Crystal; Space group; Case; Method; Remark; Result
Bi3InSe8Sn2; C2/m; free holes; r²SCAN + spin-orbit coupling; The undoped crystal's own electrons and holes change the coefficient by 10 μV/K or more up to 10²⁰ per cm³ at 300 K, up to 10²⁰ at 600 K and up to 10²¹ at 900 K, and the second set's often at heavier doping and lower temperature too. Those values, of which some even have their sign reversed, hang on the gap, and on giving electrons and holes the same relaxation time. r2SCAN usually makes a gap too narrow. HSE06 gives these bands a gap of 0.08 eV; "Seebeck coefficient at 300 K (doping 1e+18 per cm³) -59 μV/K; Seebeck coefficient at 300 K (doping 1e+20 per cm³) 141 μV/K; Seebeck coefficient at 300 K (doping 1e+21 per cm³) 34 μV/K"
GeSe4Sr2; Ama2; Cl replacing Se (3-fold site), 1 in 16; HSE06; doubtful: a label or description may not fit the structure that was computed; mean distance from the doped site to its nearest neighbour 2.868 Å
diiron silicide; P-3m1; -; HSE06; -; "density of states within about 0.4 eV of the Fermi level 0.426 states/eV per atom; spin polarisation near the Fermi level -48.37 %; largest spin moment on one atom 3.101 μB"
AuTe2Tm; C2/m; -; r²SCAN+rVV10; 4f moments left out; net moment 0.00 μB/atom
Mn3S8Zr3; R-3m; -; r²SCAN; -; site moments (Zr) -0.13 μB
AuAlTe2; P42/m; N on Te's site, in the growth that favours it most; r²SCAN+rVV10 with HSE06 band edges; -; formation energy with Fermi level in mid gap 2.84 eV
As4Ga5In3P4; Cm; -; LAK; doubtful: it includes the strain energy of another functional's geometry; energy of mixing from In2PAs and Ga2PAs in the Pmc21 structure 31.01 meV/atom
In3Ir2Sr4; C2/m; -; r²SCAN; -; elastic constant (C46) -8.6 GPa
BaNi2In2; P4/nmm; -; r²SCAN; -; "width of hyperbolic range 0.00 eV; mean interband ε2 from 800 to 2500 nm 36"
anti-CdI2-type tantalum hemicarbide; -; Au replacing Ta, 1 in 18; mBEEF; -; density of states within about 0.4 eV of the Fermi level 0.284 states/eV per atom
Fe2MnNi4Pd; P4/mmm; -; SevenNet-0 (machine-learned potential); -; energy of formation 0.01 eV/atom
P63/mmc SrCuAs(0001) on R-3c Al2O3(0001); -; -; r²SCAN+rVV10; -; "work of separation 1.54 J/m²; shortest distance across 2.42 Å; interface dipole 0.64 eV"
AlNi2Si; P63/mmc; -; r²SCAN; -; "field gradient Vzz (Ni) -2.99 ×10²¹ V/m²; field gradient's asymmetry (Ni) 0.00; quadrupole coupling size (Ni) 11.7 MHz; highest NQR line (Ni) 5.86 MHz; field gradient Vzz (Al) -0.50 ×10²¹ V/m²; field gradient's asymmetry (Al) 0.00"
LuO8Si2Ta; I-4m2; -; r²SCAN; -; energy of formation -3.23 eV/atom
CaGe4O9; C2; -0.5% biaxial strain in the (010) plane; rigid-ion Morse (force field); -; volume 12.7 Å³/atom
iridium monosilicide; P21/c; (010) surface plane, 20.5 Å film; r²SCAN; -; surface energy 2.21 J/m2
α-molybdenum ditelluride; -; free holes; PBEsol on HSE06 bands + spin-orbit coupling; -; "conductivity mass at 300 K (a) 0.72 m_e; conductivity mass at 300 K (c) 2.6 m_e"
Al8La3Pt3; C2/m; -; r²SCAN; -; states at the Fermi level 0.45 per eV per atom
Ba3V0.5As1.5O8; R-3m; statistically disordered mixed crystal; r²SCAN; -; "mean nearest neighbour distances (V–O) 1.71 Å; mean nearest neighbour distances (As–O) 1.69 Å"
Mo2NbW; P4/mmm; -; r²SCAN; -; "interband ε2 (3 eV) 22; interband ε2 (5 eV) 22"
SiNO glass (atomic ratio Si:N:O = 40:40:20); -; interstitial N, mean over sites; HSE06; "this method missed its lab check in oxides; a learned potential made the glass; only 2 of 6 sites gave a value"; "vertical level above valence band (charge -1 to 0) 0.30 eV; vertical level below conduction band (charge -1 to 0) 4.33 eV"
Fe14NiIr; Cmmm; -; r²SCAN; -; "states at Fermi level with spin-orbit coupling 0.49 per eV per atom; cohesive energy with spin-orbit coupling 4.78 eV/atom"
NpH2Br; R-3m; -; r²SCAN+rVV10; -; sizes of spin moments (with spin-orbit coupling, Np) 3.08 μB
α-Fe6Ga5; -; (110) surface plane, outermost layer half a plane of Fe, subsurface FeGa; r²SCAN; -; tensile surface stress averaged over directions 1.2 N/m
BiBr6InK2; R3; -; PBEsol; -; volume 37.7 Å³/atom
SrMg5Ga2; Immm; (011) surface, ending in Mg over Ga; r²SCAN; -; work function 3.62 eV
tetragonal triuranium silicide; -; +2.4% biaxial strain in the (100) plane; HISS; doubtful: the average over energy may be far from the value at the Fermi level itself, and can even change the other way; density of states within about 0.2 eV of the Fermi level 0.827 states/eV per atom
AlIrTiZn; F-43m; -; r²SCAN; -; "vibrational free energy (50 K) 37 meV/atom; vibrational free energy (100 K) 34 meV/atom; vibrational free energy (200 K) 17 meV/atom; vibrational free energy (298 K) -10 meV/atom; vibrational free energy (600 K) -134 meV/atom; vibrational free energy (1000 K) -357 meV/atom"
InNi3S2Sn; R-3m; -0.75% biaxial strain in the (0001) plane; r²SCAN; -; calculated band gap 0.00 eV
CdMg4S5; I-4m2; antisite Cd on the Mg sublattice, site 4e at 0 0 0.2, in the growth that favours it most; r²SCAN with HSE06 band edges; -; "formation energy with Fermi level at valence band top (charge +2) 0.44 eV; formation energy with Fermi level at valence band top (charge +1) -0.05 eV; formation energy with Fermi level at valence band top (charge 0) -0.02 eV"
film of cubic YP (100) on hexagonal ScB2 (11-20); -; -; r²SCAN+rVV10; -; "work of separation 1.70 J/m²; shortest distance across 2.00 Å; contact potential 0.257 eV"
Th2S3-type titanium sesquioxide; Pnma; (101) surface plane, outermost layer O, subsurface O and TiO; r²SCAN+U; -; surface energy 1.46 J/m2